Computed values

1. TiSiN2O [Cc]: r2SCAN0 calculated band gap 4.65 eV
2. ZrSn$_{2}$S$_{6}$ [C2/m, no. 12], two-dimensional crystal, 2-layer-thick film: HSE06@PBE calculated band gap 1.85 eV
3. zincblende GaP, under biaxial strain of +1.2% in the (001) plane: GW (G0W0 from PBE) calculated band gap 1.86 eV [observed: unstrained GaP (zincblende, F-43m): band gap 2.25 eV (indirect)]
4. cubic perovskite AgZnF$_{3}$: HSE06 calculated band gap 3.87 eV
5. sulvanite-type Cu$_{3}$TaTe$_{4}$: r2SCAN+rVV10 calculated band gap 1.25 eV
6. ordered In$_{0.25}$Ga$_{0.5}$Al$_{0.25}$P [P$\bar{4}$m2, no. 115]: PBEsol calculated band gap 1.33 eV
7. ordered Ge$_{0.875}$Si$_{0.125}$ [P3m1, no. 156]: HSE06 calculated band gap 0.63 eV
8. RbCl$_{5}$ [I4/mmm, no. 139]: G0W0 with spin-orbit coupling calculated band gap 4.08 eV
9. B$_{3}$N$_{2}$P [I$\bar{4}$m2, no. 119], under biaxial strain of +2% in the (100) plane, other dimensions fixed: HSE06@PBE calculated band gap 1.98 eV
10. Y$_{2}$AsPO$_{8}$ [I$\bar{4}$m2, no. 119]: HSE06@PBE calculated band gap 6.31 eV
11. GaScN2 [R3m]: r2SCAN calculated band gap 2.67 eV
12. NH$_{4}$In$_{2}$I$_{3}$ [Amm2, no. 38]: DD-r2SCANH with spin-orbit coupling calculated band gap 2.38 eV
13. RbHgF$_{3}$ [P6$_{3}$/mmc, no. 194]: r2SCAN calculated band gap 2.83 eV
14. RbAg$_{2}$VS$_{4}$ [P2, no. 3]: HSE06 calculated band gap 1.61 eV
15. LiScTiO$_{4}$ [Cm, no. 8]: r2SCAN calculated band gap 2.78 eV
16. PbTiO$_{3}$ [P4mm, no. 99], under biaxial strain of +0.75% in the (001) plane: r2SCAN calculated band gap 2.06 eV